According to r²SCAN+rVV10, Hf₂In₃CCl₂ in P3̄m1 has a cell volume (8 atoms) of 177.4 Å³.
At the MACE-MPA-0 (machine-learned potential) level, Sc3CuSnSe7 in P63 shows a cell volume V (Z = 2) of 547.5 Å³.
At the SevenNet-0+D3(BJ) (machine-learned potential) level, ordered W₀.₅Mo₀.₅SeTe in P3m1 shows a unit cell volume (6 atoms) of 134.5 Å³.
At the DFT-HSE06 level, RhCu₄Al₅ in C2/m shows a cell volume (Z = 2) of 282.4 Å³.
According to DFT-r2SCAN, europium(II) titanate in Pm3̄m has a conventional cell volume (Z = 1) of 59.20 Å³ and a volume per atom of 11.84 Å³.
At the SevenNet-0 (machine-learned potential) level, SnGeSi₆O₁₆ in C2 shows a unit cell volume of 769.4 Å³ and a number of formula units Z of 2.
At the DFT-r2SCAN level, PbZnSSe in P6₃mc shows a volume of the conventional unit cell of 226.6 Å³, a number of formula units Z of 2 and a volume per atom of 28.32 Å³.
According to DFT-r2SCAN, calcium diazide in C2/m has a conventional cell volume (14 atoms) of 213.5 Å³.
At the DFT-r2SCAN level, olivine lithium manganese(II) phosphate shows a volume of the unit cell (28 atoms) of 299.6 Å³ and a volume per atom of 10.70 Å³.
At the DFT-PBEsol level, chalcopyrite magnesium germanium diarsenide shows a unit cell volume (Z = 4) of 394.3 Å³.
At the DFT-r2SCAN level, LiY₂Cu₂ in P4/mbm shows a volume of the conventional unit cell (Z = 2) of 213.4 Å³.
According to DFT-r2SCAN, Sc₃CuAl₃ in Imm2 has a cell volume V (14 atoms) of 262.5 Å³.
According to DFT (LDA), ordered Ga₀.₅Al₀.₅As in Pmn2₁ has a cell volume (8 atoms) of 178.2 Å³.
At the DFT-PBEsol level, TaV₅Ni₂ in P4̄m2 shows a conventional cell volume (Z = 1) of 103.3 Å³.
According to DFT-PBEsol, SrPdCdGa₂ in P4/nmm has a cell volume (Z = 2) of 211.6 Å³.
According to HSE06+D3, B1 magnesium selenide has a unit-cell volume (8 atoms) of 159.4 Å³.
According to WC, tetragonal TiIr has a conventional cell volume (Z = 1) of 29.38 Å³.
According to rev-vdW-DF2, Ta₂ReS₆ in Cm has a volume of the conventional unit cell (Z = 2) of 332.5 Å³.
At the r²SCAN+rVV10 level, CaIn₄I₆ in P4/mnc shows a unit-cell volume (Z = 2) of 814.2 Å³.
At the r²SCAN+U level, BaV(SO₄)₂ in R3̄ shows a unit-cell volume (hexagonal axes, 36 atoms) of 466.6 Å³ and a volume per atom of 12.96 Å³.
At the optB86b-vdW level, Ca₂Cu₂BiSb in P4̄m2 shows a unit cell volume (Z = 2) of 282.5 Å³.
According to DFT-PBE, Zr3B4S in P-6m2 has a volume of the conventional unit cell of 96.24 Å³, a number of atoms in the cell of 8 and a volume per atom of 12.03 Å³.
At the DFT-PBEsol level, MgCd₃O₄ in Pmmm shows a volume of the unit cell of 97.21 Å³ and a number of formula units Z of 1.
At the DFT-r2SCAN level, La₈Ag₂Al in C2/m shows a conventional cell volume (Z = 2) of 706.6 Å³ and a volume per atom of 32.12 Å³.
At the r²SCAN+rVV10 level, nickel in Fm3̄m shows a unit cell volume of 41.74 Å³, a number of atoms in the cell of 4 and a volume per atom of 10.44 Å³.
At the PBE+D3(BJ) level, ZnSnO₂ in P2₁/m shows a cell volume of 120.4 Å³ and a number of formula units Z of 2.
At the MACE-MPA-0 (machine-learned potential) level, AuVF₆ in R3̄ shows a unit cell volume (hexagonal axes, 24 atoms) of 394.2 Å³.
According to DFT-HSE06, CuAl2-type AgIn₂ has a unit cell volume of 272.1 Å³, a number of formula units Z of 4 and a volume per atom of 22.68 Å³.
According to mBEEF, Sr₂CoZnO₂Se₂ in P3m1 has a unit cell volume of 167.3 Å³ and a number of formula units Z of 1.
According to DFT (LDA), CeRh₃ in Pm3̄m has a unit cell volume (Z = 1) of 62.52 Å³.
At the r²SCAN+rVV10 level, La₂YSb₃ in P3̄m1 shows a volume of the conventional unit cell of 198.1 Å³ and a number of formula units Z of 1.
According to PET-OMat-S (machine-learned potential), Zr6FeTeS in P-6 has a conventional cell volume of 178.4 Å³ and a number of atoms in the cell of 9.